DFT results

Calculations on CaSnVF6 [P-31c, No. 163] with r2SCAN+SOC yield a spin magnetization of 0.25 T.
Calculations on Ba2Ga3Si [P-6m2, No. 187] with SCAN+rVV10 yield a density of states within about 0.4 eV of the Fermi energy of 0.527 states/eV per atom.
With DFT-r2SCAN, we obtain for a neutral scandium monovacancy in SrScSi4N7 [P63mc, No. 186] (in the scandium-rich limit) an E_f (unrelaxed) of 13.71 eV.
Calculations on Ti2W3Ni [C2, No. 5] with DFT (LDA) (remark: doubtful: it includes the strain energy of another functional's geometry) yield an enthalpy of formation of 0.1 eV/atom.
With DFT-r2SCAN, we obtain for Zr3Te [P21/m, No. 11] a number of electrons in occupied 4d states per Zr atom of 3.2, an occupied Zr 4d band centre relative to E_F of -1.51 eV, a number of electrons in occupied 5s states per Te atom of 1.6, an occupied Te 5s band centre relative to E_F of -12.89 eV, a number of electrons in occupied 5p states per Te atom of 4.3 and an occupied Te 5p band centre relative to E_F of -4.81 eV.
With DFT-r2SCAN, we obtain for Pd4Au3In [I4/mmm, No. 139] a Drude plasma frequency in the a direction of 4.4 eV and a ħω_p,c of 4.7 eV.
With DFT-PBEsol, we obtain for MgScCu [P-62m, No. 189] a theoretical electronic band gap of 0.0 eV.
With DFT-r2SCAN, we obtain for Ti3TaIr12 [P4/mmm] a number of electrons in occupied 3d states per Ti atom of 2.8, an occupied Ti 3d band centre relative to E_F of -2.61 eV, a number of electrons in occupied 5d states per Ta atom of 3.9, an occupied Ta 5d band centre relative to E_F of -3.75 eV, a number of electrons in occupied 5d states per Ir atom of 7.9 and an occupied Ir 5d band centre relative to E_F of -3.37 eV.
Calculations on C12H8MnN8 [P21] with r2SCAN+rVV10 yield a volume dependence of the magnetic moment, ∂ln m/∂ln V of 0.02 and a K of 16.2 GPa.
Calculations on SrPdCuGe2 [I-4m2, No. 119] (under 8 GPa pressure) with DFT-r2SCAN yield a lowest zone-center optical phonon frequency (negative if imaginary) of 58.92 1/cm.
With SevenNet-0 (machine-learned potential), we obtain for Cs2AlInC4O12 [P-1, No. 2] (remark: without LO-TO splitting) a highest optical phonon frequency at Γ of 1497 1/cm.
Calculations on Y4BSe2S [I-4m2, No. 119] with DFT-r2SCAN yield a DOS at E_F of 0.24 per eV per atom.
With DFT-r2SCAN, we obtain for cadmium replacing aluminum (12-fold site) in Ti6Ni7Al16 [Fm-3m, No. 225] (substituted fraction x = 1/16) a unit-cell parameter a of 11.80 Å, a ⟨d⟩ from the doped site to its 12 NNs of 2.730 Å and an atomic volume change ΔΩ/Ω_0 of 1.657 %.
With r2SCAN+U+rVV10, we obtain for Cs2MnAuBr6 [I4/mmm] an average partial charge on cesium by Bader partitioning of 0.86 e, an average partial charge on manganese by Bader partitioning of 1.33 e, an average partial charge on gold by Bader partitioning of 0.47 e and an average partial charge on bromine by Bader partitioning of -0.59 e.
Calculations on MgMnInO4 [P4122] with r2SCAN+U yield an effective mass of conduction electrons within the a–b plane of 2.6 m_e and an electron effective mass m_e* along the c direction of 19 m_e.
With DFT-r2SCAN, we obtain for CaH2P4O12 [P21/c, No. 14] a maximum phonon frequency of 2892 1/cm, a frequency of the uppermost LO branch as q → 0 of 2892 1/cm, a mean vibrational frequency of 639 1/cm, a θ_D (from mean phonon frequency) of 1225 K, a largest gap in the phonon spectrum of 1418 1/cm and a zero-point energy of 118.8 meV atom⁻¹.